Simulation summary

We ran GGA-PBEsol on Al6NP5 in Pmm2 and found that its bulk modulus is 94 GPa.